With r2SCAN, we obtain for Ir1 Si2 Zr2 (C2/m) an energy above the convex hull of 38 meV/atom, a cohesive energy of the solid of 6.64 eV per atom, a total DOS at the Fermi energy of 0.45 per eV per atom, an unenhanced Sommerfeld coefficient γ of 5.25 mJ/(mol K²), a crystal density of 8.46 g cm⁻³ and a formation energy E_f calculated with spin–orbit coupling (SOC) of -1.070 eV per atom. With r2SCAN, we obtain for Ca12Ni6In (Im-3) an energy above the convex hull of 78 meV/atom, a cohesive energy of the solid of 3.00 eV per atom, a total DOS at the Fermi energy of 0.49 per eV per atom, an unenhanced Sommerfeld coefficient γ of 21.7 mJ/(mol K²) and a crystal density of 3.07 g cm⁻³. Calculations on Pd1 Rh1 Zr4 (P4/mmm) with r2SCAN yield an energy above the convex hull of 3 meV/atom, a cohesive energy of the solid of 5.92 eV per atom, a total DOS at the Fermi energy of 0.76 per eV per atom, an unenhanced Sommerfeld coefficient γ of 10.74 mJ/(mol K²) and a crystal density of 8.08 g cm⁻³. With r2SCAN, we obtain for Ca2 Ge4 Mg1 Pd3 (P-4m2) an energy above the convex hull of 68 meV/atom, a cohesive energy of the solid of 4.00 eV per atom, a total DOS at the Fermi energy of 0.46 per eV per atom, an unenhanced Sommerfeld coefficient γ of 10.7 mJ/(mol K²) and a crystal density of 6.13 g cm⁻³. With r2SCAN, we obtain for Ga16 Rh3 (Ccce) an energy above the convex hull of 1 meV/atom, a cohesive energy of the solid of 3.55 eV per atom, a total DOS at the Fermi energy of 0.21 per eV per atom, an unenhanced Sommerfeld coefficient γ of 9.3 mJ/(mol K²) and a crystal density of 7.46 g cm⁻³. Calculations on Au1 Zn2 Zr1 (Cmcm) with r2SCAN yield an energy above the convex hull of 0.0 meV/atom, a cohesive energy of the solid of 3.44 eV per atom, a total DOS at the Fermi energy of 0.48 per eV per atom, an unenhanced Sommerfeld coefficient γ of 4.56 mJ/(mol K²), a crystal density of 10.26 g cm⁻³ and a formation energy E_f calculated with spin–orbit coupling (SOC) of -0.451 eV per atom. With r2SCAN, we obtain for C3 Si3 W2 Y4 (C2/c) an energy above the convex hull of 66 meV/atom, a cohesive energy of the solid of 6.32 eV per atom, a total DOS at the Fermi energy of 0.37 per eV per atom, an unenhanced Sommerfeld coefficient γ of 10.4 mJ/(mol K²), a crystal density of 6.99 g cm⁻³ and a formation energy E_f calculated with spin–orbit coupling (SOC) of -0.535 eV per atom. With r2SCAN, we obtain for Sc3RuGa3 (C2/m) an energy above the convex hull of 69 meV/atom, a cohesive energy of the solid of 4.48 eV per atom, a total DOS at the Fermi energy of 0.59 per eV per atom, an unenhanced Sommerfeld coefficient γ of 9.73 mJ/(mol K²) and a crystal density of 5.65 g cm⁻³. Calculations on CrCoNiGa (F-43m) with r2SCAN yield an energy above the convex hull of 32 meV/atom, a cohesive energy of the solid of 4.09 eV per atom, a total DOS at the Fermi energy of 0.47 per eV per atom, an unenhanced Sommerfeld coefficient γ of 4.40 mJ/(mol K²) and a crystal density of 8.44 g cm⁻³. With r2SCAN, we obtain for CaCu2GaS4 (I-42m) an energy above the convex hull of 97 meV/atom, a cohesive energy of the solid of 4.02 eV per atom, a total DOS at the Fermi energy of 0.31 per eV per atom, an unenhanced Sommerfeld coefficient γ of 5.92 mJ/(mol K²) and a crystal density of 4.03 g cm⁻³. With r2SCAN, we obtain for MnCo2 (I4/mmm) an energy above the convex hull of 13 meV/atom, a cohesive energy of the solid of 4.37 eV per atom, a total DOS at the Fermi energy of 0.34 per eV per atom, an unenhanced Sommerfeld coefficient γ of 2.40 mJ/(mol K²) and a crystal density of 8.13 g cm⁻³. Calculations on Nb2 Pt1 Ti1 (P4_2/mmc) with r2SCAN yield an energy above the convex hull of 12 meV/atom, a cohesive energy of the solid of 6.38 eV per atom, a total DOS at the Fermi energy of 0.62 per eV per atom, an unenhanced Sommerfeld coefficient γ of 5.80 mJ/(mol K²), a crystal density of 10.56 g cm⁻³ and a formation energy E_f calculated with spin–orbit coupling (SOC) of -0.576 eV per atom. Calculations on Cr1 Ru3 V2 (Cmmm) with r2SCAN yield an energy above the convex hull of 48 meV/atom, a cohesive energy of the solid of 5.49 eV per atom, a total DOS at the Fermi energy of 0.83 per eV per atom, an unenhanced Sommerfeld coefficient γ of 11.76 mJ/(mol K²) and a crystal density of 9.43 g cm⁻³. With r2SCAN, we obtain for Ca1 Sn6 Sr1 (P4/mmm) an energy above the convex hull of 69 meV/atom, a cohesive energy of the solid of 3.29 eV per atom, a total DOS at the Fermi energy of 0.24 per eV per atom, an unenhanced Sommerfeld coefficient γ of 4.64 mJ/(mol K²), a crystal density of 6.33 g cm⁻³ and a formation energy E_f calculated with spin–orbit coupling (SOC) of -0.362 eV per atom. Calculations on Cu2 Ge1 Ni1 Se4 (C2) with r2SCAN yield an energy above the convex hull of 30 meV/atom, a cohesive energy of the solid of 3.60 eV per atom, a total DOS at the Fermi energy of 0.10 per eV per atom, an unenhanced Sommerfeld coefficient γ of 1.84 mJ/(mol K²) and a crystal density of 5.67 g cm⁻³. Calculations on Y2Pd4ZnGe3 (P-4m2) with r2SCAN yield an energy above the convex hull of 50 meV/atom, a cohesive energy of the solid of 4.58 eV per atom, a total DOS at the Fermi energy of 0.46 per eV per atom, an unenhanced Sommerfeld coefficient γ of 10.8 mJ/(mol K²) and a crystal density of 8.11 g cm⁻³. Calculations on Ga1 Mn1 Pt1 (P-6m2) with r2SCAN yield an energy above the convex hull of 73 meV/atom, a cohesive energy of the solid of 4.50 eV per atom, a total DOS at the Fermi energy of 0.37 per eV per atom, an unenhanced Sommerfeld coefficient γ of 2.61 mJ/(mol K²), a crystal density of 11.6 g cm⁻³ and a formation energy E_f calculated with spin–orbit coupling (SOC) of -0.570 eV per atom. Calculations on Co1 In1 La4 Sb1 (Cmcm) with r2SCAN yield an energy above the convex hull of 57 meV/atom, a cohesive energy of the solid of 4.25 eV per atom, a total DOS at the Fermi energy of 0.65 per eV per atom, an unenhanced Sommerfeld coefficient γ of 10.64 mJ/(mol K²), a crystal density of 6.38 g cm⁻³ and a formation energy E_f calculated with spin–orbit coupling (SOC) of -0.629 eV per atom. Calculations on La8RhCu2 (C2/m) with r2SCAN yield an energy above the convex hull of 41 meV/atom, a cohesive energy of the solid of 4.26 eV per atom, a total DOS at the Fermi energy of 0.81 per eV per atom, an unenhanced Sommerfeld coefficient γ of 21.0 mJ/(mol K²) and a crystal density of 6.85 g cm⁻³. With r2SCAN, we obtain for Pt2 Si2 Sn1 (P6_3/mmc) an energy above the convex hull of 0.0 meV/atom, a cohesive energy of the solid of 5.37 eV per atom, a total DOS at the Fermi energy of 0.27 per eV per atom, an unenhanced Sommerfeld coefficient γ of 3.15 mJ/(mol K²), a crystal density of 10.64 g cm⁻³ and a formation energy E_f calculated with spin–orbit coupling (SOC) of -0.564 eV per atom. Calculations on Ag4 Al1 Ba2 Zn3 (P-4m2) with r2SCAN yield an energy above the convex hull of 71 meV/atom, a cohesive energy of the solid of 2.55 eV per atom, a total DOS at the Fermi energy of 0.46 per eV per atom, an unenhanced Sommerfeld coefficient γ of 10.9 mJ/(mol K²) and a crystal density of 6.61 g cm⁻³. Calculations on Au4 Cd1 In1 Y2 (P4/mmm) with r2SCAN yield an energy above the convex hull of 2 meV/atom, a cohesive energy of the solid of 3.92 eV per atom, a total DOS at the Fermi energy of 0.46 per eV per atom, an unenhanced Sommerfeld coefficient γ of 8.64 mJ/(mol K²), a crystal density of 11.86 g cm⁻³ and a formation energy E_f calculated with spin–orbit coupling (SOC) of -0.751 eV per atom. With r2SCAN, we obtain for Au1 La3 Pd8 (R3m) an energy above the convex hull of 28 meV/atom, a cohesive energy of the solid of 4.79 eV per atom, a total DOS at the Fermi energy of 0.30 per eV per atom, an unenhanced Sommerfeld coefficient γ of 8.5 mJ/(mol K²), a crystal density of 10.49 g cm⁻³ and a formation energy E_f calculated with spin–orbit coupling (SOC) of -0.785 eV per atom. Calculations on Ga3 S1 Zr5 (P6_3/mcm) with r2SCAN yield an energy above the convex hull of 0.0 meV/atom, a cohesive energy of the solid of 5.37 eV per atom, a total DOS at the Fermi energy of 0.59 per eV per atom, an unenhanced Sommerfeld coefficient γ of 12.51 mJ/(mol K²) and a crystal density of 6.68 g cm⁻³.